First-principles data

- CdGe6Te7 [R3m]: r2SCAN+rVV10 conventional cell volume (hexagonal axes) 1131 Å³, number of formula units Z 3, volume per atom 26.93 Å³
- tetragonal InGe2Sb [I-42d]: r2SCAN+rVV10 conventional cell volume (Z = 4) 459.8 Å³
- SrLaIr4 [F-43m]: DFT (PBEsol) conventional cell volume 446.1 Å³, number of formula units Z 4
- trigonal LiMo3Se6 [P-3m1]: PBE+D3(BJ) conventional cell volume 183.3 Å³, number of atoms in the cell 10, volume per atom 18.33 Å³
- orthorhombic Ca2Al2O5 (dicalcium aluminate) [Pmc21]: r2SCAN meta-GGA conventional cell volume (18 atoms) 204.1 Å³
- tetragonal Cd2SnSiBi4 [I-4]: DFT (PBEsol) conventional cell volume 563.3 Å³, number of formula units Z 2
- tetragonal Ba5AgZn4 [P4/mmm]: r2SCAN meta-GGA conventional cell volume (10 atoms) 340.0 Å³
- rhombohedral NaBiTe2 [R-3m]: DFT (PBEsol) conventional cell volume (hexagonal axes) 384.6 Å³, number of formula units Z 3
- orthorhombic Rh2B [Pbcn]: r2SCAN meta-GGA conventional cell volume 143.0 Å³, number of formula units Z 4, volume per atom 11.92 Å³
- hcp Sn [P63/mmc]: PBE+D3(BJ) conventional cell volume (2 atoms) 52.90 Å³, volume per atom 26.45 Å³
- In2AlGaO6 [R3]: PET-OMAD-S+D3(BJ) (machine-learned potential) conventional cell volume (hexagonal axes) 321.5 Å³, number of formula units Z 3, volume per atom 10.72 Å³
- CrAgSe4 [P2/m]: HSE06 hybrid DFT conventional cell volume (Z = 1) 136.0 Å³
- Mg3S2Se [P3m1]: PET-MAD-S 1.6+D3(BJ) (machine-learned potential) conventional cell volume 281.9 Å³, number of formula units Z 2
- AlCoNiCu [Pmmm]: HSE06 hybrid DFT (remark: doubtful) conventional cell volume 47.97 Å³, number of atoms in the cell 4
- rhombohedral W4Mo3 [R3m]: EAM (force field) conventional cell volume (hexagonal axes) 333.3 Å³, number of formula units Z 3, volume per atom 15.87 Å³
- triclinic GaSbSSe3 [P1]: DFT (PBEsol) conventional cell volume 162.9 Å³, number of atoms in the cell 6
- AgGaSnSe4 [I-4]: r2SCAN meta-GGA conventional cell volume (Z = 2) 384.7 Å³
- rock-salt GaAs [Fm-3m]: GFN1-xTB (tight binding) conventional cell volume 157.0 Å³, number of formula units Z 4
- UAsSe [P4/nmm]: N12 conventional cell volume 126.7 Å³, number of atoms in the cell 6, volume per atom 21.12 Å³
- trigonal W4S3Se5 [P3m1]: rev-vdW-DF2 conventional cell volume 238.1 Å³, number of formula units Z 1, volume per atom 19.84 Å³
- monoclinic TaGa [P21/m]: r2SCAN+SOC conventional cell volume 64.69 Å³, number of formula units Z 2
- orthorhombic Mg3Pt2In [Cmmm]: r2SCAN meta-GGA conventional cell volume (Z = 2) 207.7 Å³
- monoclinic Na5NpSe6 [C2/m]: r2SCAN+rVV10 conventional cell volume (Z = 2) 601.4 Å³
- monoclinic CoAsO4 [C2/m]: HSE06+D3 conventional cell volume 125.4 Å³, number of formula units Z 2
- trigonal GaGeBi2 [P-3m1]: r2SCAN+rVV10 conventional cell volume 256.3 Å³, number of atoms in the cell 8
- orthorhombic Sc3As2Se [Immm]: r2SCAN meta-GGA conventional cell volume 245.5 Å³, number of atoms in the cell 12
- cubic MgCuNiIn [F-43m]: DFT (PBEsol) conventional cell volume 236.2 Å³, number of atoms in the cell 16
- Cs2TeO2F4 [I4/mmm]: r2SCAN meta-GGA conventional cell volume 388.3 Å³, number of formula units Z 2
- monoclinic Ti2CoCu [P21/m]: EAM (force field) conventional cell volume (Z = 2) 116.2 Å³
- trigonal Ga3N2P [P3m1]: r2SCAN meta-GGA conventional cell volume (6 atoms) 84.37 Å³
- Li3Mg2CdBi3 [Imm2]: r2SCAN+rVV10 conventional cell volume (18 atoms) 465.8 Å³
- Cu2MgSnSTe3 [Cm]: HSE06 hybrid DFT conventional cell volume 440.3 Å³, number of atoms in the cell 16